{"compound": "BaAgScSe₃", "space_group": "P2₁/m", "system": "substitutional fluorine on the selenium site, 2e (0.54, 0.25, 0.36), under optimal growth conditions for forming this defect", "method": "r2SCAN+rVV10 with HSE06 band edges", "formation energy at the VBM for charge state +1 [eV]": 0.86, "formation energy at the VBM for charge state 0 [eV]": 2.25}
{"compound": "Er₃Cu₄Ge₄", "space_group": "Immm", "method": "r2SCAN meta-GGA", "dip position in the reflection spectrum [nm]": 520, "dip reflectance [%]": 43}
{"compound": "Rb₂PbHfTe₄", "space_group": "P2/m", "method": "r2SCAN+rVV10", "4p orbital population per Rb atom (occupied states)": 6.0, "centroid of the occupied Rb 4p PDOS (E_VBM = 0) [eV]": -11.81, "6s orbital population per Pb atom (occupied states)": 1.9, "centroid of the occupied Pb 6s PDOS (E_VBM = 0) [eV]": -7.40, "6p orbital population per Pb atom (occupied states)": 1.8, "5d orbital population per Hf atom (occupied states)": 2.6}
{"compound": "InSbS4", "space_group": "P2/m", "system": "sheet, 1 layer", "method": "rev-vdW-DF2", "E_vac − E_CBM [eV]": 6.12}
{"compound": "Tl₂O", "space_group": "R-3m", "method": "r2SCAN+rVV10 shifted to the HSE06 gap", "theoretical optical absorption onset relative to Eg [eV]": 0.13, "direct absorption edge (α = 10 μm⁻¹) [eV]": 1.18, "absorption coefficient at 589 nm from direct transitions [per μm]": 28, "ideal PCE at 0.5 μm absorber thickness (direct transitions only) [%]": 28.3}
{"compound": "Cs3Mg2Br7", "space_group": "I4/mmm", "method": "r2SCAN+rVV10", "energy separation ΔE to the next valence band [eV]": 0.00}
{"compound": "Ba₃Pt₃In", "space_group": "C2/m", "method": "r2SCAN meta-GGA", "average atomic basin volume of barium from Bader analysis [Å³]": 27.9, "average atomic basin volume of platinum from Bader analysis [Å³]": 32.3, "average atomic basin volume of indium from Bader analysis [Å³]": 22.1}
{"compound": "θ-TaN", "space_group": "P-6m2", "system": "under biaxial strain of -1.2% in the (10-10) plane", "method": "HSE06 hybrid DFT", "theoretical energy band gap [eV]": 0.00, "observed": "unstrained TaN (ε, hexagonal B35): band gap 0 eV (a metal, no gap)"}
{"compound": "Sr₂FePuO₆", "space_group": "P2₁/c", "method": "r2SCAN+U", "magnetization [T]": 0.69}
{"compound": "ZrTiGe", "space_group": "P4/nmm", "method": "r2SCAN meta-GGA", "formation enthalpy [eV per atom]": -0.82}
{"compound": "Zn₃In₂Se₆", "space_group": "R3", "system": "selenium vacancy defect, 3a position (0, 0, 0.3), optimal growth conditions for forming this defect", "method": "r2SCAN+rVV10 with HSE06 band edges", "remark": "further charges may be stable", "E_form (EF at midgap) [eV]": 2.21}
{"compound": "Sc6SnGe2Se3", "space_group": "C2/m", "method": "r2SCAN meta-GGA", "modulus of rigidity [GPa]": 44.4, "modulus of elasticity in tension [GPa]": 111, "Poisson ratio (ν)": 0.25, "ρ_calc [g cm⁻³]": 4.93, "bulk modulus [GPa]": 75.7, "universal elastic anisotropy index": 0.68}
{"compound": "glassy GeSeS (atomic ratio Ge:Se:S = 20:73:7)", "method": "r2SCAN+rVV10", "remark": "a learned potential made the glass", "volumetric mass density [g cm⁻³]": 3.972, "modulus of elasticity in tension [GPa]": 12.233, "mean coordination number (MCN)": 2.400, "average bond length d_avg [angstrom]": 2.355, "E_form [eV per atom]": -0.104}
{"compound": "Sn2SSe", "space_group": "I41/amd", "system": "on the lattice of Pb2SSe", "method": "DFT (PBEsol)", "minimum optical phonon frequency ω_min at the Γ point (imaginary modes negative) [cm^-1]": -88.72}
{"compound": "FePO₄", "space_group": "Cmcm", "system": "Fe 2p3/2 level", "method": "HSE06 hybrid DFT", "binding energy relative to the valence band maximum [eV]": 706.93}
{"compound": "Sc₆Pt₂S", "space_group": "P2₁/c", "method": "r2SCAN meta-GGA", "maximum ρλ over the transport axes [×10⁻¹⁶ Ω m²]": 42.3, "transport spin polarisation [%]": -17}